DFT results

At the DFT-r2SCAN level, Li<sub>5</sub>Si<sub>2</sub>B<sub>12</sub> [#11] (elements: B and Si) shows a lowest E<sub>f</sub>(B_Si + Si_B) of 1.65 eV.